When CrAg2TlCl8 (space group P2/m, No. 10) is calculated with r²SCAN+U+rVV10, the energy above hull is 30 meV/atom, the density is 4.45 g/cm³ and the formation energy with spin-orbit coupling is -0.929 eV/atom.
When Ba2ScPuS6 (space group P21/c) is calculated with r²SCAN+rVV10, the energy above hull is 68 meV/atom, the cohesive energy is 5.16 eV/atom, the density is 4.92 g/cm³ and the formation energy with spin-orbit coupling is -2.102 eV/atom.
When CrFe3Ca4O10 (space group P2_1/c, No. 14) is calculated with r²SCAN+U, the energy above hull is 9 meV/atom and the density is 4.05 g/cm³.
We ran r²SCAN on Dy5Tc2O12 (space group C2/m) (remark: 4f levels left out) and found that its energy above hull is 0.0 meV/atom, its density is 8.07 g/cm³ and its net moment without 4f moments is 0.00 μB per formula unit.
When SiH3I (space group P2_1/c, No. 14) is calculated with r²SCAN+rVV10, the energy above hull is 0.0 meV/atom, the cohesive energy is 2.78 eV/atom, the density is 2.77 g/cm³ and the formation energy with spin-orbit coupling is -0.119 eV/atom.
When CdAg2GeTe4 (space group I-42m, No. 121) is calculated with r²SCAN+rVV10, the energy above hull is 12 meV/atom, the cohesive energy is 2.88 eV/atom, the density is 5.98 g/cm³ and the formation energy with spin-orbit coupling is -0.160 eV/atom.
We ran r²SCAN on CaSrSi (space group P4/nmm, No. 129) and found that its energy above hull is 60 meV/atom, its cohesive energy is 3.34 eV/atom and its density is 2.57 g/cm³.
When CuSr2NSe (space group P4/mmm, No. 123) is calculated with r²SCAN, the energy above hull is 98 meV/atom, the cohesive energy is 4.14 eV/atom and the density is 5.21 g/cm³.
We ran r²SCAN+rVV10 on InTl3O3 (space group P2_1/m, No. 11) and found that its energy above hull is 0.0 meV/atom, its cohesive energy is 3.74 eV/atom, its density is 9.87 g/cm³ and its formation energy with spin-orbit coupling is -1.074 eV/atom.
When Cu3K3As2 (space group R-3m, No. 166) is calculated with r²SCAN, the energy above hull is 0.0 meV/atom, the cohesive energy is 2.89 eV/atom and the density is 3.89 g/cm³.
When MnScInS3 (space group Pnma) is calculated with r²SCAN, the energy above hull is 79 meV/atom, the cohesive energy is 4.42 eV/atom and the density is 4.05 g/cm³.
When rocksalt ScN (space group Fm-3m, No. 225) is calculated with r²SCAN, the energy above hull is 0.0 meV/atom, the cohesive energy is 6.59 eV/atom and the density is 4.30 g/cm³. Measurements on it find a cohesive energy of 6.7 eV per atom (rock-salt) and a density of 4.21 g/cm³ (cubic, theoretical density).
We ran r²SCAN+rVV10 on KScUSe5 (space group Cmcm) and found that its energy above hull is 0.0 meV/atom, its cohesive energy is 4.64 eV/atom, its density is 5.62 g/cm³ and its formation energy with spin-orbit coupling is -1.561 eV/atom.
When C9H11NO5S (space group P2_1, No. 4) is calculated with r²SCAN+rVV10, the energy above hull is 168 meV/atom, the cohesive energy is 4.80 eV/atom and the density is 1.60 g/cm³.
We ran r²SCAN on strontianite (SrCO3) (space group Pnma) and found that its energy above hull is 0.0 meV/atom, its cohesive energy is 6.05 eV/atom and its density is 3.80 g/cm³. Measurements on it find a density of 3.7 g/cm³ (288 to 298 K).
We ran r²SCAN on Ce2ThO6 (space group I4/mmm) and found that its energy above hull is 8 meV/atom, its cohesive energy is 7.31 eV/atom, its density is 8.12 g/cm³ and its formation energy with spin-orbit coupling is -3.872 eV/atom.
When ZnY2O4 (space group C2/m, No. 12) is calculated with r²SCAN, the energy above hull is 63 meV/atom, the cohesive energy is 6.18 eV/atom and the density is 5.18 g/cm³.
When PuAgCsSe3 (space group Cmcm, No. 63) is calculated with r²SCAN+rVV10, the energy above hull is 0.0 meV/atom, the cohesive energy is 3.96 eV/atom, the density is 6.69 g/cm³ and the formation energy with spin-orbit coupling is -1.342 eV/atom.
We ran r²SCAN+rVV10 on PuMgCsTe3 (space group Cmcm, No. 63) and found that its energy above hull is 0.0 meV/atom, its cohesive energy is 3.64 eV/atom, its density is 5.67 g/cm³ and its formation energy with spin-orbit coupling is -1.317 eV/atom.
When PdP2S6 (space group C2, No. 5) is calculated with r²SCAN+rVV10, the energy above hull is 48 meV/atom, the cohesive energy is 3.57 eV/atom and the density is 3.19 g/cm³.
We ran r²SCAN on In2SrSi2O8 (space group P2_1/c, No. 14) and found that its energy above hull is 72 meV/atom, its cohesive energy is 5.58 eV/atom and its density is 4.25 g/cm³.
When ZnCaAsCl (space group R-3m, No. 166) is calculated with r²SCAN+rVV10, the energy above hull is 17 meV/atom, the cohesive energy is 3.60 eV/atom and the density is 3.89 g/cm³.
When InFeBa2O5 (space group Imma, No. 74) is calculated with r²SCAN+U, the energy above hull is 0.0 meV/atom and the density is 6.10 g/cm³.
When VCaCl4 (space group C2/m, No. 12) is calculated with r²SCAN+U+rVV10, the energy above hull is 41 meV/atom and the density is 2.63 g/cm³.
We ran r²SCAN on Yb3Al5O12 (space group Ia-3d) and found that its energy above hull is 0.0 meV/atom, its cohesive energy is 6.32 eV/atom, its density is 6.64 g/cm³ and its formation energy with spin-orbit coupling is -3.435 eV/atom. Experiment gives Yb3Al5O12 (Ia-3d) a density of 6.62 g/cm³ (garnet).
We ran r²SCAN on VTaBa2S6 (space group C2/m, No. 12) and found that its energy above hull is 25 meV/atom, its cohesive energy is 5.16 eV/atom, its density is 5.02 g/cm³ and its formation energy with spin-orbit coupling is -1.717 eV/atom.
We ran r²SCAN+rVV10 on TiBa2S4 (space group P2_1/c, No. 14) and found that its energy above hull is 13 meV/atom, its cohesive energy is 5.22 eV/atom and its density is 3.89 g/cm³.
We ran r²SCAN on K2Na3P3O10 (space group C2/c) and found that its energy above hull is 0.0 meV/atom, its cohesive energy is 4.87 eV/atom and its density is 2.62 g/cm³.
We ran r²SCAN+rVV10 on Na3Ca2EuBiSb2 (space group Amm2) and found that its energy above hull is 4 meV/atom, its cohesive energy is 2.96 eV/atom, its density is 4.72 g/cm³ and its formation energy with spin-orbit coupling is -0.915 eV/atom.
We ran r²SCAN on HfScAgS4 (space group Imma, No. 74) and found that its energy above hull is 0.0 meV/atom, its cohesive energy is 5.20 eV/atom, its density is 4.98 g/cm³ and its formation energy with spin-orbit coupling is -1.620 eV/atom.
When Zn2CdK2O4 (space group C2/m, No. 12) is calculated with r²SCAN, the energy above hull is 23 meV/atom, the cohesive energy is 3.36 eV/atom and the density is 4.72 g/cm³.
We ran r²SCAN+rVV10 on C7H6BNO3 (space group P2_1/c, No. 14) and found that its energy above hull is 315 meV/atom, its cohesive energy is 5.28 eV/atom and its density is 1.61 g/cm³.